formula & space group & theory & remark & result \\
\hline
ordered Mg$_{0.5}$Cd$_{0.25}$Hg$_{0.25}$Se & Cm, monoclinic & r2SCAN meta-GGA & - & cell volume 442.5 Å³; number of atoms in the cell 16 \\
CuAuCl$_{4}$ & C2/c, monoclinic & r²SCAN+D4 & - & conventional cell volume (24 atoms) 534.5 Å³ \\
hafnium monochloride & R$\bar{3}$m, rhombohedral & DFT-LDA & - & unit cell volume (hexagonal axes) 243.1 Å³; number of formula units Z 6 \\
Li$_{2}$MgGeTe$_{4}$ & I$\bar{4}$, tetragonal & HSE12 & - & unit cell volume 497.9 Å³; number of atoms in the cell 16 \\
CsIr$_{2}$Pt$_{2}$Ga$_{4}$ & P4/mmm, tetragonal & r²SCAN+rVV10 & - & volume of the unit cell (Z = 1) 179.1 Å³ \\
Mg$_{2}$Si$_{2}$SbPAs$_{2}$ & P1, triclinic & r2SCAN meta-GGA & - & cell volume 386.8 Å³; number of formula units Z 2 \\
Ca$_{3}$MnN$_{3}$ & Cmcm, orthorhombic & SevenNet-l3i5 (machine-learned potential) & not the ground state & cell volume (Z = 4) 433.7 Å³ \\
CsAlGeSe4 & I-4 & r²SCAN+rVV10 & - & conventional cell volume (Z = 2) 437.9 Å³; volume per atom 31.28 Å³ \\